Simulation summary

formula & space group & functional & Drude plasma frequency [eV] & square root of the mean-square Fermi velocity [×10⁵ m/s] & ρλ [×10⁻¹⁶ Ω m²] & minimum plasma frequency [eV] & maximum Drude plasma frequency [eV] & resistivity × MFP along the best axis [×10⁻¹⁶ Ω m²] \\
\hline
LiBa3PtO6 & R-3c & r2SCAN & 0.88 & 0.83 & 59.4 & 0.64 & 1.22 & 33.7 \\
LaPdAs2 & Cmcm & r2SCAN & 4.61 & 6.55 & 16.9 & 2.26 & 6.51 & 9.42 \\
Er2Pd2Pb & P4/mbm & r2SCAN & 4.45 & 5.83 & 15.8 & 3.80 & 5.52 & 11.9 \\
Cu2AgAu & Cm & r2SCAN & 8.07 & 11.1 & 8.61 & 7.97 & 8.19 & 8.06 \\
Pt5AlP & P4/mmm & r2SCAN & 3.05 & 6.59 & 39.8 & 2.83 & 3.43 & 30.5 \\
Mn3FeRh2As3 & Amm2 & r2SCAN & 2.33 & 2.67 & 26.0 & 1.94 & 2.89 & 17.9 \\
CaLa2In2 & P4/mbm & r2SCAN & 1.98 & 2.61 & 34.2 & 1.38 & 2.82 & 17.4 \\
Sc3Mg2In3 & Immm & r2SCAN & 2.73 & 3.48 & 24.3 & 2.50 & 3.12 & 18.1 \\
Ta5CrRu4 & P4/mmm & r2SCAN & 3.99 & 4.92 & 16.8 & 2.59 & 4.53 & 13.2 \\
V12Sn3Bi & Pmmm & r2SCAN & 1.47 & 1.30 & 31.6 & 1.41 & 1.55 & 29.0 \\
Er2Mo2C3 & C2/m & r2SCAN & 2.65 & 3.24 & 25.7 & 2.06 & 3.21 & 17.3 \\
Ag6Zn5In & Cmmm & r2SCAN & 8.06 & 13.2 & 10.4 & 7.53 & 8.42 & 9.63 \\
HfTa3C2 & P-3m1 & r2SCAN & 3.03 & 3.66 & 22.3 & 2.83 & 3.38 & 17.9 \\
Sr3CoMn2O9 & C2/m & r²SCAN+U & 1.72 & 2.32 & 41.0 & 1.61 & 1.83 & 38.2 \\
LaSc3Al8 & P3m1 & r2SCAN & 3.38 & 3.90 & 18.1 & 3.29 & 3.57 & 17.6 \\
YSc5Cu6 & Immm & r2SCAN & 4.51 & 4.75 & 11.9 & 4.42 & 4.57 & 11.4 \\